Calculated properties

formula  space group  theory  electron-phonon resistivity at 300 K [uOhm cm]
MoIr3  P-6m2  r2SCAN meta-GGA  14.9
Ta3Ru2Al  P4/mmm  DFT (PBEsol)  46.9